Computed values

Compound & Method & Calculated energy difference ΔEg between the smallest direct and fundamental band gaps using the optimally tuned (OT) hybrid [eV] \\
\hline
chalcopyrite magnesium silicon arsenide & an optimally tuned hybrid (PBE-based, with a spin-orbit correction) & 0.00 \\
Sr2PbO4-type dicadmium stannate & an optimally tuned hybrid (PBE-based, with a spin-orbit correction) & 0.03 \\